{"compound": "Na2PtC2", "space_group": "P-3m1", "method": "r²SCAN", "phonon entropy at 50 K [J/(mol K)]": 21.0, "phonon entropy at 100 K [J/(mol K)]": 52.5, "phonon entropy at 200 K [J/(mol K)]": 104.5, "phonon entropy at 298 K [J/(mol K)]": 143.0, "phonon entropy at 600 K [J/(mol K)]": 218.5, "phonon entropy at 1000 K [J/(mol K)]": 278.0}
{"compound": "CuAlSeS", "space_group": "Cc", "method": "r²SCAN", "phonon entropy at 50 K [J/(mol K)]": 13.2, "phonon entropy at 100 K [J/(mol K)]": 39.6, "phonon entropy at 200 K [J/(mol K)]": 85.6, "phonon entropy at 298 K [J/(mol K)]": 119.2, "phonon entropy at 600 K [J/(mol K)]": 184.8, "phonon entropy at 1000 K [J/(mol K)]": 234.8}
{"compound": "defect chalcopyrite HgGa2S4", "method": "r²SCAN", "phonon entropy at 50 K [J/(mol K)]": 35.0, "phonon entropy at 100 K [J/(mol K)]": 83.3, "phonon entropy at 200 K [J/(mol K)]": 164.5, "phonon entropy at 298 K [J/(mol K)]": 224.7, "phonon entropy at 600 K [J/(mol K)]": 339.5, "phonon entropy at 1000 K [J/(mol K)]": 427.7}
{"compound": "SrCaAgBi", "space_group": "F-43m, No. 216", "method": "r²SCAN+rVV10", "phonon entropy at 50 K [J/(mol K)]": 43.6, "phonon entropy at 100 K [J/(mol K)]": 94.8, "phonon entropy at 200 K [J/(mol K)]": 158.4, "phonon entropy at 298 K [J/(mol K)]": 197.2, "phonon entropy at 600 K [J/(mol K)]": 266.0, "phonon entropy at 1000 K [J/(mol K)]": 316.8}
{"compound": "GaS2", "space_group": "P-1, No. 2", "method": "r²SCAN+rVV10", "phonon entropy at 50 K [J/(mol K)]": 11.4, "phonon entropy at 100 K [J/(mol K)]": 30.3, "phonon entropy at 200 K [J/(mol K)]": 63.6, "phonon entropy at 298 K [J/(mol K)]": 88.5, "phonon entropy at 600 K [J/(mol K)]": 137.4, "phonon entropy at 1000 K [J/(mol K)]": 174.9}
{"compound": "Hf2Mn", "space_group": "Fd-3m, No. 227", "method": "r²SCAN", "phonon entropy at 50 K [J/(mol K)]": 14.1, "phonon entropy at 100 K [J/(mol K)]": 43.5, "phonon entropy at 200 K [J/(mol K)]": 87.0, "phonon entropy at 298 K [J/(mol K)]": 115.2, "phonon entropy at 600 K [J/(mol K)]": 166.5, "phonon entropy at 1000 K [J/(mol K)]": 204.3}
{"compound": "Cr2ZrO8", "space_group": "Pmn21", "method": "r²SCAN", "phonon entropy at 50 K [J/(mol K)]": 32, "phonon entropy at 100 K [J/(mol K)]": 82, "phonon entropy at 200 K [J/(mol K)]": 173, "phonon entropy at 298 K [J/(mol K)]": 244, "phonon entropy at 600 K [J/(mol K)]": 400, "phonon entropy at 1000 K [J/(mol K)]": 530}
{"compound": "huebnerite MnWO4", "method": "r²SCAN+U", "phonon entropy at 50 K [J/(mol K)]": 7.8, "phonon entropy at 100 K [J/(mol K)]": 28.8, "phonon entropy at 200 K [J/(mol K)]": 76.2, "phonon entropy at 298 K [J/(mol K)]": 116.4, "phonon entropy at 600 K [J/(mol K)]": 204.6, "phonon entropy at 1000 K [J/(mol K)]": 277.2, "lab value": "standard entropy = 140.6 J/(mol K) (hübnerite, 298.15 K)"}
{"compound": "quadruple perovskite DyCu3Fe4O12", "space_group": "Im-3", "method": "r²SCAN+U", "phonon entropy at 50 K [J/(mol K)]": 20, "phonon entropy at 100 K [J/(mol K)]": 80, "phonon entropy at 200 K [J/(mol K)]": 228, "phonon entropy at 298 K [J/(mol K)]": 364, "phonon entropy at 600 K [J/(mol K)]": 664, "phonon entropy at 1000 K [J/(mol K)]": 908}
{"compound": "BaSrRhO3", "space_group": "C2/m, No. 12", "method": "r²SCAN", "phonon entropy at 50 K [J/(mol K)]": 13.2, "phonon entropy at 100 K [J/(mol K)]": 48.6, "phonon entropy at 200 K [J/(mol K)]": 113.4, "phonon entropy at 298 K [J/(mol K)]": 162.0, "phonon entropy at 600 K [J/(mol K)]": 259.2, "phonon entropy at 1000 K [J/(mol K)]": 333.6}
{"compound": "CuTiF6", "space_group": "P-1, No. 2", "method": "r²SCAN", "phonon entropy at 50 K [J/(mol K)]": 16.0, "phonon entropy at 100 K [J/(mol K)]": 54.4, "phonon entropy at 200 K [J/(mol K)]": 131.2, "phonon entropy at 298 K [J/(mol K)]": 192.0, "phonon entropy at 600 K [J/(mol K)]": 316.8, "phonon entropy at 1000 K [J/(mol K)]": 416.0}
{"compound": "ZnMo2O7", "space_group": "P21, No. 4", "method": "r²SCAN", "phonon entropy at 50 K [J/(mol K)]": 30, "phonon entropy at 100 K [J/(mol K)]": 77, "phonon entropy at 200 K [J/(mol K)]": 164, "phonon entropy at 298 K [J/(mol K)]": 231, "phonon entropy at 600 K [J/(mol K)]": 376, "phonon entropy at 1000 K [J/(mol K)]": 495}
{"compound": "MgZn2CrN4", "space_group": "Pmn21, No. 31", "method": "r²SCAN", "phonon entropy at 50 K [J/(mol K)]": 7.2, "phonon entropy at 100 K [J/(mol K)]": 32.0, "phonon entropy at 200 K [J/(mol K)]": 88.8, "phonon entropy at 298 K [J/(mol K)]": 139.2, "phonon entropy at 600 K [J/(mol K)]": 255.2, "phonon entropy at 1000 K [J/(mol K)]": 350.4}
{"compound": "BiTiRuO6", "space_group": "P312", "method": "r²SCAN", "phonon entropy at 50 K [J/(mol K)]": 18.0, "phonon entropy at 100 K [J/(mol K)]": 54.0, "phonon entropy at 200 K [J/(mol K)]": 126.9, "phonon entropy at 298 K [J/(mol K)]": 189.9, "phonon entropy at 600 K [J/(mol K)]": 325.8, "phonon entropy at 1000 K [J/(mol K)]": 435.6}
{"compound": "β-RuP4", "space_group": "P-1, No. 2", "method": "r²SCAN", "phonon entropy at 50 K [J/(mol K)]": 2.5, "phonon entropy at 100 K [J/(mol K)]": 15.5, "phonon entropy at 200 K [J/(mol K)]": 55.0, "phonon entropy at 298 K [J/(mol K)]": 91.5, "phonon entropy at 600 K [J/(mol K)]": 169.0, "phonon entropy at 1000 K [J/(mol K)]": 230.5}
{"compound": "Lu3RuO7", "space_group": "Amm2, No. 38", "method": "r²SCAN", "phonon entropy at 50 K [J/(mol K)]": 21, "phonon entropy at 100 K [J/(mol K)]": 68, "phonon entropy at 200 K [J/(mol K)]": 163, "phonon entropy at 298 K [J/(mol K)]": 241, "phonon entropy at 600 K [J/(mol K)]": 408, "phonon entropy at 1000 K [J/(mol K)]": 542}
{"compound": "(O2)SnF5", "space_group": "C2, No. 5", "method": "r²SCAN+rVV10", "phonon entropy at 50 K [J/(mol K)]": 31.2, "phonon entropy at 100 K [J/(mol K)]": 81.6, "phonon entropy at 200 K [J/(mol K)]": 164.8, "phonon entropy at 298 K [J/(mol K)]": 226.4, "phonon entropy at 600 K [J/(mol K)]": 349.6, "phonon entropy at 1000 K [J/(mol K)]": 446.4}
{"compound": "IrSbP", "space_group": "P21/c, No. 14", "method": "r²SCAN", "phonon entropy at 50 K [J/(mol K)]": 5.4, "phonon entropy at 100 K [J/(mol K)]": 22.8, "phonon entropy at 200 K [J/(mol K)]": 57.0, "phonon entropy at 298 K [J/(mol K)]": 82.2, "phonon entropy at 600 K [J/(mol K)]": 131.4, "phonon entropy at 1000 K [J/(mol K)]": 168.9}
{"compound": "Sr2Cu(HSeO3)2(SeO3)2", "space_group": "P-1, No. 2", "method": "r²SCAN", "phonon entropy at 50 K [J/(mol K)]": 46, "phonon entropy at 100 K [J/(mol K)]": 145, "phonon entropy at 200 K [J/(mol K)]": 319, "phonon entropy at 298 K [J/(mol K)]": 458, "phonon entropy at 600 K [J/(mol K)]": 754, "phonon entropy at 1000 K [J/(mol K)]": 998}
{"compound": "Bi2SbSe3", "space_group": "P-3m1, No. 164", "method": "r²SCAN+rVV10", "phonon entropy at 50 K [J/(mol K)]": 53.4, "phonon entropy at 100 K [J/(mol K)]": 124.8, "phonon entropy at 200 K [J/(mol K)]": 217.8, "phonon entropy at 298 K [J/(mol K)]": 275.4, "phonon entropy at 600 K [J/(mol K)]": 378.6, "phonon entropy at 1000 K [J/(mol K)]": 454.8}
{"compound": "double perovskite Dy2NiMnO6", "method": "r²SCAN+U", "phonon entropy at 50 K [J/(mol K)]": 12, "phonon entropy at 100 K [J/(mol K)]": 45, "phonon entropy at 200 K [J/(mol K)]": 122, "phonon entropy at 298 K [J/(mol K)]": 191, "phonon entropy at 600 K [J/(mol K)]": 342, "phonon entropy at 1000 K [J/(mol K)]": 463}
{"compound": "Ac2Zr2O7", "space_group": "Fd-3m, No. 227", "method": "r²SCAN", "phonon entropy at 50 K [J/(mol K)]": 24, "phonon entropy at 100 K [J/(mol K)]": 74, "phonon entropy at 200 K [J/(mol K)]": 175, "phonon entropy at 298 K [J/(mol K)]": 257, "phonon entropy at 600 K [J/(mol K)]": 428, "phonon entropy at 1000 K [J/(mol K)]": 564}
{"compound": "CaPtAs", "space_group": "I41md, No. 109", "method": "r²SCAN", "phonon entropy at 50 K [J/(mol K)]": 17.4, "phonon entropy at 100 K [J/(mol K)]": 46.5, "phonon entropy at 200 K [J/(mol K)]": 89.7, "phonon entropy at 298 K [J/(mol K)]": 117.6, "phonon entropy at 600 K [J/(mol K)]": 168.9, "phonon entropy at 1000 K [J/(mol K)]": 206.7}
{"compound": "CuAuGa2O4", "space_group": "P-6m2, No. 187", "method": "r²SCAN", "phonon entropy at 50 K [J/(mol K)]": 15.2, "phonon entropy at 100 K [J/(mol K)]": 49.6, "phonon entropy at 200 K [J/(mol K)]": 116.8, "phonon entropy at 298 K [J/(mol K)]": 172.8, "phonon entropy at 600 K [J/(mol K)]": 294.4, "phonon entropy at 1000 K [J/(mol K)]": 392.0}